First-principles data

compound & symmetry & theory & result \\
\hline
Cd$_2$Hg$_2$MgZn$_3$Se$_8$ & Cm, No. 8 & DFT (PBE) & unit-cell volume 868.4 Å³; number of formula units Z 2 \\
beta-aluminum titanate & Cmcm, No. 63 & DFT (PBEsol) & cell volume (Z = 4) 325.7 Å³ \\
CsLaS$_2$ & P6$_3$/mmc, No. 194 & MACE-MPA-0 (machine-learned potential) & unit cell volume (8 atoms) 263.9 Å³ \\
Ti$_2$SiBiTe$_2$ & P$\bar{4}$m2, No. 115 & HSE06+D3(BJ) & volume of the unit cell 119.0 Å³; number of atoms in the cell 6; volume per atom 19.83 Å³ \\